According to r2SCAN+rVV10, MnAu2Ga [Fm-3m] (remark: another spin order may be lower) has a total spin moment of 4.14 μB/formula unit.

At the r2SCAN level, MgCd(SCN)4 [Pc] shows a total spin moment of 0.00 μB/formula unit.

According to SCAN, CsCl-type FeCo has a total spin moment of 4.77 μB/formula unit.

At the r2SCAN+rVV10 level, La2PoTe3 [P-4m2] shows a total spin moment of 0.00 μB/formula unit.

According to r2SCAN+rVV10, RbAuP [C2/m] has a total spin moment of 0.00 μB/formula unit.

According to PBE, PbTi2NbO6 [R32] (remark: another spin order may be lower) has a total spin moment of 0.88 μB/formula unit.

At the r2SCAN+U level, Ba24RuV7O40 [I-4m2] shows a total spin moment of 11.00 μB/formula unit.

At the PW91 level, MnCoPd3Ni3 [Pmm2] (remark: another spin order may be lower) shows a total spin moment of 8.75 μB/formula unit.

At the r2SCAN level, LiSCN [Pnma] shows a total spin moment of 0.00 μB/formula unit.

At the r2SCAN+rVV10 level, CoCrP2 [Pmc21] (remark: other calculations of this phase find no net moment) shows a total spin moment of 1.15 μB/formula unit.

According to PBEsol, TiPtAl2 [Fm-3m] (remark: another spin order may be lower) has a total spin moment of 2.09 μB/formula unit.

At the PBE level, Y2Ti2O3S3 [P-4m2] (remark: doubtful; another spin order may be lower) shows a total spin moment of 0.96 μB/formula unit.

According to PBEsol+U, Na2CuF4 [P21/c] has a total spin moment of 1.00 μB/formula unit.

According to PBEsol+SOC, LuMnOTe2 [C2/m] (remark: another spin order may be lower) has a total spin moment of 3.92 μB/formula unit.

According to r2SCAN, Ti3Mn3SiAs2 [P-62m] has a total spin moment of 7.67 μB/formula unit.

According to r2SCAN, Hf2C [R-3m] has a total spin moment of 0.00 μB/formula unit.